## Cu$_{16}$La$_{15}$LuO$_{48}$ [R3, no. 146]
r2SCAN+U results
volume of the unit cell (hexagonal axes): 2760 Å³
number of atoms in the cell: 240

## Rb2HfO3 [Cmcm]
HSE06+D3 results
volume of the unit cell (24 atoms): 447.4 Å³

## TlAsF6 [R-3]
r²SCAN results
volume of the unit cell (hexagonal axes): 363.6 Å³
number of atoms in the cell: 24

## MoB [I41/amd]
PET-OMAD-S (machine-learned potential) results
volume of the unit cell: 162.6 Å³
number of formula units Z: 8

## Cu$_{2}$Ga$_{2}$Se$_{3}$Te [C2, no. 5]
HSE06 results
volume of the unit cell: 375.5 Å³
number of formula units Z: 2
volume per atom: 23.47 Å³

## RbTh4As5 [R-3m]
PBE results
volume of the unit cell (hexagonal axes): 898.5 Å³
number of atoms in the cell: 30

## Al$_{2}$GaGeLa$_{2}$ [Amm2, no. 38]
HSE06 results
volume of the unit cell: 287.5 Å³
number of atoms in the cell: 12

## CLi$_{3}$MgO$_{7}$P [P$\bar{1}$, no. 2]
HSE06 results
volume of the unit cell: 263.6 Å³
number of atoms in the cell: 26